Simulation summary

formula; symmetry; system; experiment; functional; remark; result
C2MoTi; #160; -; -; r2SCAN; -; "isochoric heat capacity (50 K) 2.8 J/(mol K); isochoric heat capacity (100 K) 17.2 J/(mol K); isochoric heat capacity (200 K) 48.0 J/(mol K); isochoric heat capacity (298 K) 67.6 J/(mol K); isochoric heat capacity (600 K) 89.2 J/(mol K); isochoric heat capacity (1000 K) 95.6 J/(mol K)"
Y3Co2Ge4; C2/m; -; -; r2SCAN; -; "isochoric heat capacity (50 K) 62.1 J/(mol K); isochoric heat capacity (100 K) 145.8 J/(mol K); isochoric heat capacity (200 K) 198.9 J/(mol K); isochoric heat capacity (298 K) 212.4 J/(mol K); isochoric heat capacity (600 K) 221.4 J/(mol K); isochoric heat capacity (1000 K) 223.2 J/(mol K)"
amorphous Si oxynitride with 77% N; -; -; -; r2SCAN+rVV10; a learned potential made the glass; "vibrational entropy at 300 K 1.25 k_B per atom; zero-point energy 111 meV/atom"
GaNiV (110); #107; 3.8 Å film; -; PBEsol+DMFT; -; electronic heat capacity coefficient γ 22.668 mJ/(mol K²)
Al2BSb3; #119; -; -; r2SCAN; -; "lowest optical phonon at the zone centre (negative if imaginary) 62.92 cm⁻¹; mean linear thermal expansion coefficient at 300 K 5.331 10⁻⁶/K; mean Grüneisen parameter at 300 K 0.732; heat capacity at constant pressure at 300 K 131.88 J/(mol K); entropy at 298.15 K 175.14 J/(mol K)"
Ga2Ti3V3; #155; -; -; r2SCAN; -; "energy above hull 51 meV/atom; cohesive energy 4.50 eV/atom; states at Fermi level 0.75 per eV per atom; unenhanced Sommerfeld coefficient 14.24 mJ/(mol K²); density 5.97 g/cm³"
GaSe2Sn; #140; -; -; r2SCAN+rVV10; -; "energy above hull 91 meV/atom; cohesive energy 3.46 eV/atom; states at Fermi level 0.30 per eV per atom; unenhanced Sommerfeld coefficient 2.80 mJ/(mol K²); density 5.51 g/cm³; formation energy with spin-orbit coupling -0.483 eV/atom"
Ga2BiSb; P-4m2; -; -; r2SCAN; -; "mean linear thermal expansion coefficient at 300 K 7.300 10⁻⁶/K; mean Grüneisen parameter at 300 K 0.794; heat capacity at constant pressure at 300 K 96.32 J/(mol K); entropy at 298.15 K 163.88 J/(mol K)"
rock-salt LaS; -; -; heat capacity = 11.498 cal/(mol K) (298 K); r2SCAN+rVV10; -; "isochoric heat capacity (50 K) 15.0 J/(mol K); isochoric heat capacity (100 K) 30.4 J/(mol K); isochoric heat capacity (200 K) 43.0 J/(mol K); isochoric heat capacity (298 K) 46.6 J/(mol K); isochoric heat capacity (600 K) 49.0 J/(mol K); isochoric heat capacity (1000 K) 49.6 J/(mol K)"
Ag6Al4Y; #187; -; -; r2SCAN; -; "energy above hull 69 meV/atom; cohesive energy 3.41 eV/atom; states at Fermi level 0.34 per eV per atom; unenhanced Sommerfeld coefficient 8.8 mJ/(mol K²); density 7.03 g/cm³"
BaO15V10; #64; -; -; r2SCAN+U; -; "vibrational entropy (50 K) 18 J/(mol K); vibrational entropy (100 K) 81 J/(mol K); vibrational entropy (200 K) 257 J/(mol K); vibrational entropy (298 K) 432 J/(mol K); vibrational entropy (600 K) 819 J/(mol K); vibrational entropy (1000 K) 1134 J/(mol K)"
Li; #229; -; cohesive energy = 38.1 kcal/mol (298 K), Sommerfeld coefficient = 1.63 mJ/(mol K²) (bcc), density = 0.534 g/cm³ (at STP); r2SCAN; -; "energy above hull 0.0 meV/atom; cohesive energy 1.58 eV/atom; states at Fermi level 0.43 per eV per atom; unenhanced Sommerfeld coefficient 1.02 mJ/(mol K²); density 0.55 g/cm³"
Sc4MgMn; F-43m; double counting: fixed, bands: r2scan, kelvin: 600; -; r2SCAN+DMFT at 600 K with a fixed double counting; -; "magnetic ions' share of the states at the poorer edge of the gap by DMFT, taken as 0 if there is no gap or a wide band sets it 0.00 %; electronic heat capacity coefficient by DMFT 40.2 mJ/(mol K²)"
AlB2Mn2 MAB phase; #65; +2% uniaxial strain along [001], other dimensions held; -; PBEsol+DMFT; -; electronic heat capacity coefficient γ 25.675 mJ/(mol K²)
Ba2BiHfO6; I4/m; -; -; r2SCAN; -; "energy above hull 63 meV/atom; cohesive energy 5.74 eV/atom; states at Fermi level 0.25 per eV per atom; unenhanced Sommerfeld coefficient 5.9 mJ/(mol K²); density 8.07 g/cm³; formation energy with spin-orbit coupling -2.710 eV/atom"
Y3FeSi3; C2/m; -; -; r2SCAN; -; "energy above hull 18 meV/atom; cohesive energy 5.19 eV/atom; states at Fermi level 0.49 per eV per atom; unenhanced Sommerfeld coefficient 8.12 mJ/(mol K²); density 4.80 g/cm³"
B11 TiAu; P4/nmm; -; -; PBEsol; -; "lowest optical phonon at the zone centre (negative if imaginary) 105.2 cm⁻¹; mean linear thermal expansion coefficient at 300 K 9.545 10⁻⁶/K; mean Grüneisen parameter at 300 K 1.926; heat capacity at constant pressure at 300 K 48.42 J/(mol K); entropy at 298.15 K 70.34 J/(mol K)"
Nb3Fe7CoAl; P3m1; -; -; r2SCAN; -; "energy above hull 64 meV/atom; cohesive energy 5.11 eV/atom; states at Fermi level 0.72 per eV per atom; unenhanced Sommerfeld coefficient 20.3 mJ/(mol K²); density 7.83 g/cm³"
AsIn2Se; #123; -; -; r2SCAN; -; "energy above hull 122 meV/atom; cohesive energy 2.96 eV/atom; states at Fermi level 0.22 per eV per atom; unenhanced Sommerfeld coefficient 2.04 mJ/(mol K²); density 6.71 g/cm³"
Pt9SbTi2; #123; -; -; r2SCAN; -; "energy above hull 52 meV/atom; cohesive energy 5.91 eV/atom; states at Fermi level 0.59 per eV per atom; unenhanced Sommerfeld coefficient 16.8 mJ/(mol K²); density 17.48 g/cm³; formation energy with spin-orbit coupling -0.632 eV/atom"
Pd2SeTe3; #12; -; -; r2SCAN+rVV10; -; "energy above hull 73 meV/atom; cohesive energy 3.46 eV/atom; states at Fermi level 0.37 per eV per atom; unenhanced Sommerfeld coefficient 5.28 mJ/(mol K²); density 7.35 g/cm³; formation energy with spin-orbit coupling -0.272 eV/atom"
CrCo4Ga3; P4/mmm; at 12 GPa; -; PBEsol+DMFT; -; electronic heat capacity coefficient γ 48.112 mJ/(mol K²)
Au6GaMg2; #136; -; -; r2SCAN; -; "energy above hull 24 meV/atom; cohesive energy 3.35 eV/atom; states at Fermi level 0.22 per eV per atom; unenhanced Sommerfeld coefficient 4.68 mJ/(mol K²); density 14.04 g/cm³; formation energy with spin-orbit coupling -0.374 eV/atom"
KPuIrO6; Imma; -; -; r2SCAN+U; -; "energy above hull 129 meV/atom; states at Fermi level 0.17 per eV per atom; unenhanced Sommerfeld coefficient 3.69 mJ/(mol K²); density 6.44 g/cm³; states at Fermi level with spin-orbit coupling 0.18 per eV per atom"